{"formula": "Ba3P4", "sg": "Fdd2, #43", "xc": "r2SCAN+rVV10 and r2SCAN", "strongest infrared line [cm-1]": 163, "strongest infrared line's intensity [km/mol]": 366, "total infrared intensity [km/mol]": 2317, "highest polar longitudinal frequency [cm-1]": 406}
{"formula": "chromium antimony trisulfide (CrSbS3)", "sg": "Pnma, #62", "xc": "r2SCAN+rVV10 and PBEsol+U", "strongest infrared line [cm-1]": 219, "strongest infrared line's intensity [km/mol]": 355, "total infrared intensity [km/mol]": 2213, "highest polar longitudinal frequency [cm-1]": 365}
{"formula": "CH5MnO4P", "sg": "Pnma, #62", "xc": "r2SCAN+rVV10 and HSE06", "strongest infrared line [cm-1]": 974, "strongest infrared line's intensity [km/mol]": 928, "total infrared intensity [km/mol]": 5356, "highest polar longitudinal frequency [cm-1]": 3632}
{"formula": "Sc6SeO12", "sg": "R-3", "xc": "r²SCAN", "strongest infrared line [cm-1]": 451, "strongest infrared line's intensity [km/mol]": 5848, "total infrared intensity [km/mol]": 19721, "highest polar longitudinal frequency [cm-1]": 747}
{"formula": "Sr(VO)2(PO4)2", "sg": "Fdd2, #43", "xc": "r2SCAN+U and HSE06", "strongest infrared line [cm-1]": 810, "strongest infrared line's intensity [km/mol]": 2178, "total infrared intensity [km/mol]": 14919, "highest polar longitudinal frequency [cm-1]": 1145}
{"formula": "51R-silicon carbide", "sg": "R3m, #160", "experiment": "SiC (cubic, F-43m): zone-centre LO phonon 972 cm⁻¹", "xc": "r²SCAN", "strongest infrared line [cm-1]": 800, "strongest infrared line's intensity [km/mol]": 1674, "total infrared intensity [km/mol]": 2586, "highest polar longitudinal frequency [cm-1]": 978}
{"formula": "FeN2F2", "sg": "C2/m, #12", "xc": "r2SCAN+rVV10 and HSE06", "strongest infrared line [cm-1]": 321, "strongest infrared line's intensity [km/mol]": 306, "total infrared intensity [km/mol]": 664, "highest polar longitudinal frequency [cm-1]": 455}
{"formula": "Sn3(BF4)F5", "sg": "P21/c", "xc": "r2SCAN+rVV10 and r2SCAN", "strongest infrared line [cm-1]": 999, "strongest infrared line's intensity [km/mol]": 956, "total infrared intensity [km/mol]": 5945, "highest polar longitudinal frequency [cm-1]": 1173}
{"formula": "RbCoCl3", "sg": "P63/mmc", "xc": "r2SCAN+U+rVV10 and HSE06", "strongest infrared line [cm-1]": 162, "strongest infrared line's intensity [km/mol]": 246, "total infrared intensity [km/mol]": 578, "highest polar longitudinal frequency [cm-1]": 286}
{"formula": "weberite-type Ag2MgCrF7", "sg": "Imma, #74", "xc": "r2SCAN+U and HSE06", "strongest infrared line [cm-1]": 488, "strongest infrared line's intensity [km/mol]": 457, "total infrared intensity [km/mol]": 2820, "highest polar longitudinal frequency [cm-1]": 632}
{"formula": "AgPd(BF4)F2", "sg": "P1, #1", "xc": "r²SCAN", "strongest infrared line [cm-1]": 1046, "strongest infrared line's intensity [km/mol]": 935, "total infrared intensity [km/mol]": 3130, "highest polar longitudinal frequency [cm-1]": 1174}
{"formula": "LaPS", "sg": "Pnma, #62", "xc": "r²SCAN", "strongest infrared line [cm-1]": 223, "strongest infrared line's intensity [km/mol]": 339, "total infrared intensity [km/mol]": 1166, "highest polar longitudinal frequency [cm-1]": 385}
{"formula": "AgPtF6", "sg": "P-1, #2", "xc": "r2SCAN and HSE06", "strongest infrared line [cm-1]": 563, "strongest infrared line's intensity [km/mol]": 461, "total infrared intensity [km/mol]": 1779, "highest polar longitudinal frequency [cm-1]": 643}
{"formula": "DyNiSb", "sg": "F-43m, #216", "xc": "r²SCAN", "strongest infrared line [cm-1]": 174, "strongest infrared line's intensity [km/mol]": 331, "total infrared intensity [km/mol]": 335, "highest polar longitudinal frequency [cm-1]": 189}
{"formula": "alpha-quartz-type FePO4", "sg": "P3121", "xc": "r2SCAN+U and HSE06", "strongest infrared line [cm-1]": 1004, "strongest infrared line's intensity [km/mol]": 2770, "total infrared intensity [km/mol]": 6210, "highest polar longitudinal frequency [cm-1]": 1175}
{"formula": "Ba2HfO2S2", "sg": "I4/mmm, #139", "xc": "r²SCAN", "strongest infrared line [cm-1]": 143, "strongest infrared line's intensity [km/mol]": 2571, "total infrared intensity [km/mol]": 5894, "highest polar longitudinal frequency [cm-1]": 453}